Computed values

At the r²SCAN+rVV10 shifted to the HSE06 gap level, orthorhombic SrY2Se4 [Cmcm] shows a refractive index along the a axis at 589 nm of 2.71, a n_b(589 nm) of 2.68 and a refractive index n_c at 589 nm of 2.64.
At the r²SCAN with spin–orbit coupling level, tetragonal V2MnCoIr2Al2 [P-4m2] shows a magnetic anisotropy energy density of -2.63 MJ/m³ and an anisotropy energy E_ani of -0.43 meV per magnetic atom.
According to hybrid DFT (HSE06), melt-quenched amorphous Si32Sr2O66 (remark: a learned potential made the glass) has a computed E_gap (incl. tail states) of 5.672 eV.
According to r²SCAN with spin–orbit coupling, rhombohedral ZnInAsTe [R3m] (remark: The undoped crystal's own electrons and holes change the coefficient by 10 μV/K or more up to 10¹⁸ per cm³ at 600 K and up to 10¹⁹ at 900 K, and the second set's often at heavier doping and lower temperature too. Those values hang on the gap, and on giving electrons and holes the same relaxation time. r2SCAN usually makes a gap too narrow. HSE06 gives these bands a gap of 0.81 eV) has a Seebeck coefficient S of the undoped material at 300 K of -651 μV K⁻¹, a Seebeck coefficient S of the undoped material at 600 K of -314 μV K⁻¹ and a Seebeck coefficient S of the undoped material at 900 K of -204 μV K⁻¹.
At the DFT (r2SCAN) level, triclinic BaYMnS4 [P-1] (remark: Some of its fitted couplings may be false, so none of these values can be relied on) shows a mean combined spin moment of each Mn atom and the polarization it induces of 4 μB.
At the r²SCAN+U level, Na3Mg2CoO6 [C2/m] shows a computed band-gap energy of 1.07 eV.
According to DFT (r2SCAN), orthorhombic Sn2GeSi [Fmm2] has a ΔE_f of 0.21 eV atom⁻¹.
At the DFT (r2SCAN) level, melt-quenched amorphous SiCOH (atomic ratio Si:C:O:H = 44:26:6:24, 2.116 g/cm3) (remark: a learned potential made the glass) shows a static relative permittivity of 8.251.